Calculated properties

Formula & Space group & System & Functional & Result \\
\hline
AlBN$_{2}$ & Pm, monoclinic & biaxially strained by -1.5% in the (100) plane & PBEsol on HSE06 bands+SOC & μ$_{n}$ (directional avg., T = 300 K) 154.1 cm² V⁻¹ s⁻¹; average in-plane electron mobility at 300 K (strain plane) 183.5 cm² V⁻¹ s⁻¹; one-third of the trace of the hole mobility tensor at 300 K 19.52 cm² V⁻¹ s⁻¹; μ$_{p}$ (∥ strained plane, avg., 300 K) 24.28 cm² V⁻¹ s⁻¹; hole mobility perpendicular to the strained plane at 300 K 9.994 cm² V⁻¹ s⁻¹ \\
ordered GeSe$_{0.5}$Te$_{0.5}$ & R3m, rhombohedral & biaxially strained by +3% in the (0001) plane & PBEsol on HSE06 bands+SOC & μ$_{n}$ (directional avg., T = 300 K) 177.3 cm² V⁻¹ s⁻¹; average in-plane electron mobility at 300 K (strain plane) 156.7 cm² V⁻¹ s⁻¹; μ$_{e}$ at 300 K (⊥ strained plane) 218.5 cm² V⁻¹ s⁻¹; one-third of the trace of the hole mobility tensor at 300 K 114.8 cm² V⁻¹ s⁻¹; μ$_{p}$ (∥ strained plane, avg., 300 K) 142.3 cm² V⁻¹ s⁻¹; hole mobility perpendicular to the strained plane at 300 K 59.80 cm² V⁻¹ s⁻¹ \\